Formula	Space group	Method	Result
BiK3Se3	P2_13, #198	r2SCAN+rVV10	band gap pressure coefficient -18.1 meV/GPa; calculated dE_g/d ln V 0.30 eV; calculated derivative of the smallest direct gap with respect to ln V 0.26 eV; incompressibility K 16.7 GPa
W2PbO6	Fm-3m, #225	r2SCAN	bulk modulus B_0 239 GPa